r²SCAN gives orthorhombic Ca3GaP3 (Pnma, #62) a 4s orbital population per Ga atom (occupied states) of 1.1, a barycentre of the filled part of the Ga 4s band referenced to the valence band edge E_v of -7.53 eV, a 4p orbital population per Ga atom (occupied states) of 2.1, a 3p orbital population per P atom (occupied states) of 4.6 and a barycentre of the filled part of the P 3p band referenced to the valence band edge E_v of -1.91 eV. r²SCAN predicts that tetragonal FeNiRh2 (I4/mmm, #139) has a 3d orbital population per Fe atom (occupied states) of 6.4, a band center ε_3d − E_F of occupied Fe states of -3.65 eV, a 3d orbital population per Ni atom (occupied states) of 8.7, a band center ε_3d − E_F of occupied Ni states of -2.22 eV, a 4d orbital population per Rh atom (occupied states) of 8.4 and a band center ε_4d − E_F of occupied Rh states of -2.86 eV. r2SCAN+rVV10 predicts that trigonal Zr2PI2 (P-3m1, #164) has a 4d orbital population per Zr atom (occupied states) of 3.1, a band center ε_4d − E_F of occupied Zr states of -3.18 eV, a 3p orbital population per P atom (occupied states) of 3.7, a band center ε_3p − E_F of occupied P states of -4.36 eV, a 5p orbital population per I atom (occupied states) of 5.2 and a band center ε_5p − E_F of occupied I states of -4.31 eV. r²SCAN gives Sc3Ir3Ge2Si (P-62m) a 4p orbital population per Ge atom (occupied states) of 3.2, a band center ε_4p − E_F of occupied Ge states of -3.31 eV, a 3p orbital population per Si atom (occupied states) of 2.9 and a band center ε_3p − E_F of occupied Si states of -4.73 eV. r²SCAN predicts that monoclinic SrAu3Ge2 (C2/m, #12) has a 5d orbital population per Au atom (occupied states) of 9.7, a band center ε_5d − E_F of occupied Au states of -4.74 eV, a 4s orbital population per Ge atom (occupied states) of 1.6, a band center ε_4s − E_F of occupied Ge states of -8.80 eV, a 4p orbital population per Ge atom (occupied states) of 3.2 and a band center ε_4p − E_F of occupied Ge states of -3.39 eV. r²SCAN gives monoclinic Ca3In4Al2 (C2/m, #12) a 5s orbital population per In atom (occupied states) of 1.2, a band center ε_5s − E_F of occupied In states of -6.04 eV, a 5p orbital population per In atom (occupied states) of 2.6, a band center ε_5p − E_F of occupied In states of -2.46 eV, a 3p orbital population per Al atom (occupied states) of 2.5 and a band center ε_3p − E_F of occupied Al states of -2.68 eV. r²SCAN gives tetragonal BaMgAg2In (I-4m2, #119) a 5p orbital population per In atom (occupied states) of 2.9 and a band center ε_5p − E_F of occupied In states of -2.16 eV. r²SCAN gives monoclinic Fe4Rh (C2/m, #12) a 3d orbital population per Fe atom (occupied states) of 6.7, a band center ε_3d − E_F of occupied Fe states of -2.63 eV, a 4d orbital population per Rh atom (occupied states) of 8.3 and a band center ε_4d − E_F of occupied Rh states of -3.17 eV. r²SCAN gives tetragonal Sc2RhIr (P4/mmm, #123) a 3d orbital population per Sc atom (occupied states) of 1.8, a band center ε_3d − E_F of occupied Sc states of -2.97 eV, a 4d orbital population per Rh atom (occupied states) of 8.4, a band center ε_4d − E_F of occupied Rh states of -2.97 eV, a 5d orbital population per Ir atom (occupied states) of 8.1 and a band center ε_5d − E_F of occupied Ir states of -3.27 eV. r²SCAN gives cubic Ti2FeCu (Fm-3m, #225) a 3d orbital population per Ti atom (occupied states) of 3.0, a band center ε_3d − E_F of occupied Ti states of -1.88 eV, a 3d orbital population per Fe atom (occupied states) of 6.9, a band center ε_3d − E_F of occupied Fe states of -1.91 eV, a 3d orbital population per Cu atom (occupied states) of 9.6 and a band center ε_3d − E_F of occupied Cu states of -3.63 eV. r²SCAN predicts that quaternary Heusler MnCoNiSn (F-43m, #216) has a 5s orbital population per Sn atom (occupied states) of 1.4, a band center ε_5s − E_F of occupied Sn states of -9.08 eV, a 5p orbital population per Sn atom (occupied states) of 3.4 and a band center ε_5p − E_F of occupied Sn states of -4.48 eV. r2SCAN+U gives rhombohedral Th4UO10 (R-3m, #166) a 6d orbital population per Th atom (occupied states) of 1.3, a barycentre of the filled part of the Th 6d band referenced to the valence band edge E_v of -4.75 eV, a 5f orbital population per Th atom (occupied states) of 0.6, a barycentre of the filled part of the Th 5f band referenced to the valence band edge E_v of -3.44 eV, a 6d orbital population per U atom (occupied states) of 1.4 and a barycentre of the filled part of the U 6d band referenced to the valence band edge E_v of -4.79 eV. r²SCAN predicts that hexagonal YScPt4In2 (P-6m2, #187) has a 4d orbital population per Y atom (occupied states) of 2.0, a band center ε_4d − E_F of occupied Y states of -2.81 eV, a 3d orbital population per Sc atom (occupied states) of 1.7, a band center ε_3d − E_F of occupied Sc states of -2.49 eV, a 5d orbital population per Pt atom (occupied states) of 9.0 and a band center ε_5d − E_F of occupied Pt states of -3.30 eV. r²SCAN predicts that monoclinic SnNbF6 (C2/m, #12) has a 5s orbital population per Sn atom (occupied states) of 1.9, a barycentre of the filled part of the Sn 5s band referenced to the valence band edge E_v of -5.54 eV, a 5p orbital population per Sn atom (occupied states) of 0.6, a barycentre of the filled part of the Sn 5p band referenced to the valence band edge E_v of -7.62 eV, a 4d orbital population per Nb atom (occupied states) of 2.5 and a barycentre of the filled part of the Nb 4d band referenced to the valence band edge E_v of -5.62 eV. r²SCAN gives cubic TiCrRhGa (F-43m, #216) a 4s orbital population per Ga atom (occupied states) of 1.2, a band center ε_4s − E_F of occupied Ga states of -7.92 eV, a 4p orbital population per Ga atom (occupied states) of 2.6 and a band center ε_4p − E_F of occupied Ga states of -3.76 eV. r²SCAN predicts that RhPd2Pt2 (C2/m) has a 4d orbital population per Rh atom (occupied states) of 8.1, a band center ε_4d − E_F of occupied Rh states of -2.60 eV, a 4d orbital population per Pd atom (occupied states) of 9.2, a band center ε_4d − E_F of occupied Pd states of -2.94 eV, a 5d orbital population per Pt atom (occupied states) of 8.9 and a band center ε_5d − E_F of occupied Pt states of -3.28 eV. r²SCAN gives monoclinic Sc3In7 (C2/m, #12) a 3d orbital population per Sc atom (occupied states) of 2.0, a band center ε_3d − E_F of occupied Sc states of -1.50 eV, a 5s orbital population per In atom (occupied states) of 1.1, a band center ε_5s − E_F of occupied In states of -5.56 eV, a 5p orbital population per In atom (occupied states) of 2.1 and a band center ε_5p − E_F of occupied In states of -3.17 eV. r²SCAN predicts that tetragonal CuInGa (P4_2/mmc, #131) has a 4s orbital population per Ga atom (occupied states) of 1.2, a band center ε_4s − E_F of occupied Ga states of -6.06 eV, a 4p orbital population per Ga atom (occupied states) of 2.1 and a band center ε_4p − E_F of occupied Ga states of -3.37 eV. r²SCAN predicts that hexagonal Sc4SnC2Bi (P-6m2, #187) has a 3d orbital population per Sc atom (occupied states) of 1.7, a 5s orbital population per Sn atom (occupied states) of 1.5, a band center ε_5s − E_F of occupied Sn states of -7.08 eV, a 5p orbital population per Sn atom (occupied states) of 2.9, a band center ε_5p − E_F of occupied Sn states of -2.31 eV and a 2p orbital population per C atom (occupied states) of 3.5. r²SCAN predicts that CrNi3Ir (P21/m) has a 3d orbital population per Cr atom (occupied states) of 5.0, a band center ε_3d − E_F of occupied Cr states of -2.35 eV, a 3d orbital population per Ni atom (occupied states) of 8.8, a band center ε_3d − E_F of occupied Ni states of -2.16 eV, a 5d orbital population per Ir atom (occupied states) of 8.0 and a band center ε_5d − E_F of occupied Ir states of -3.77 eV. r2SCAN+U+rVV10 gives monoclinic ScVCl6 (C2/c, #15) a 3d orbital population per Sc atom (occupied states) of 1.5, a 3d orbital population per V atom (occupied states) of 3.4, a barycentre of the filled part of the V 3d band referenced to the valence band edge E_v of -1.85 eV, a 3p orbital population per Cl atom (occupied states) of 5.4 and a barycentre of the filled part of the Cl 3p band referenced to the valence band edge E_v of -2.44 eV. r²SCAN predicts that rhombohedral CaMgIn4S8 (R3m, #160) has a 5s orbital population per In atom (occupied states) of 0.9, a barycentre of the filled part of the In 5s band referenced to the valence band edge E_v of -5.63 eV, a 5p orbital population per In atom (occupied states) of 1.5, a 3p orbital population per S atom (occupied states) of 4.9 and a barycentre of the filled part of the S 3p band referenced to the valence band edge E_v of -1.69 eV. r2SCAN+rVV10 gives orthorhombic Ba2YAlS5 (Cmc2_1, #36) a 5p orbital population per Ba atom (occupied states) of 6.0, a barycentre of the filled part of the Ba 5p band referenced to the valence band edge E_v of -11.52 eV, a 4d orbital population per Y atom (occupied states) of 1.8, a 3p orbital population per Al atom (occupied states) of 1.6, a 3p orbital population per S atom (occupied states) of 5.0 and a barycentre of the filled part of the S 3p band referenced to the valence band edge E_v of -1.48 eV. r2SCAN+U gives monoclinic Cu2PuO2(PO4)2 (C2/m, #12) a 3p orbital population per P atom (occupied states) of 1.0, a barycentre of the filled part of the P 3p band referenced to the valence band edge E_v of -5.23 eV, a 2p orbital population per O atom (occupied states) of 4.8 and a barycentre of the filled part of the O 2p band referenced to the valence band edge E_v of -3.06 eV.